Computed values

Formula, Space group, Case, lab value, Theory, Remark, Result
AuSn(10-10) (P6_3/mmc) on top of ZnAl2O4(100) (Fd-3m), -, -, -, r2SCAN+rVV10 with HSE06 band edges, this method failed a lab check: a barrier's change between two metals on one substrate, Schottky barrier height for electrons 2.21 eV; Schottky barrier height for holes 3.83 eV
BiFeLa3, R3m, (0001) in-plane biaxial strain of -2%, -, GGA-PBEsol, -, DOS near E_F (about ±0.2 eV) 0.858 states/eV per atom; E(ε) − E(0) 8.454 meV atom⁻¹; mean in-plane stress (negative in compression) -2.458 GPa
FeIr2Zn, P4/mmm, "+3% biaxial strain in the (001) plane, other dimensions held", -, WC, -, magnetic moment per atom 0.00 μB/atom
GdKO8Se2, P-3m1, -, -, HSE, -, calculated E_g^dir 5.97 eV
AlAu2CaZn, I-4m2, -, -, r²SCAN, -, compression modulus 82 GPa
NaScVF6, P42nm, -, -, r2SCAN+U, -, VB1–VB2 splitting in the spin channel of the VBM 0.00 eV
Ca6Ge2NF, Fm-3m, -, -, HSE06+SOC, -, undoped Seebeck coefficient at room temperature in the density-of-states scattering model 34 μV K⁻¹; undoped Seebeck coefficient at 600 K in the density-of-states scattering model -20 μV K⁻¹; undoped Seebeck coefficient at 900 K in the density-of-states scattering model -35 μV K⁻¹
TiW6, R-3m, -, -, LDA+SOC, -, DOS near E_F (about ±0.2 eV) 0.419 states/eV per atom
CaxSr1−xSiO3 (x = 0.875), P-1, random solid solution, -, r²SCAN, -, energy of mixing 1.6 meV atom⁻¹; symmetric Margules parameter W 0.072 eV per shared site; ρ 3.18 g/cm3; relative volume deviation from Vegard's law 0.1 %
Ag2BaGeSSe3, P1, -, -, r2SCAN+rVV10 and r2SCAN, -, α_h 1.16; binding energy E_pol of a hole polaron 21 meV; effective mass of the hole polaron 0.48 m0; effective longitudinal optical phonon frequency 18 meV
rhombohedral bismuth telluride, R-3m, -, band gap = 0.15 eV (300 K), SCAN, -, calculated E_g 0.58 eV
Mo2NiRh, I4/mmm, -, -, GGA-PBEsol, -, c-axis resistivity–mean free path product 9.121 10⁻¹⁶ Ω m²; VRH Poisson's ratio 0.312; polycrystalline P-wave velocity 6.354 km/s; transverse sound velocity v_t of the polycrystalline aggregate 3.321 km/s; Debye temperature (elastic) 464.1 K
I2Te2U, C2/m, -, -, r2SCAN+rVV10, -, hole density-of-states effective mass 8.0 m0; N_v at room temperature 5.7e+20 per cm³; VB1–VB2 splitting in the spin channel of the VBM 0.00 eV
SrCdMn2F8, Cmmm, -, -, HSE, -, calculated E_g^dir 4.39 eV
CaMg6Zn6, Immm, -, -, r²SCAN, -, shear modulus of elasticity 37.0 GPa; Young's modulus of elasticity 90.7 GPa; Poisson's ratio ν 0.23; ρ 3.97 g/cm3; bulk modulus of elasticity 55.1 GPa; elastic anisotropy index Aᵁ 0.08
NaO6RhSi2, C2/c, -, -, r²SCAN, -, m_e* at 8° from a 1.3 m0; effective electron mass in the b direction 1.9 m0; electron effective mass at 8° from the normal to the ab plane 5.0 m0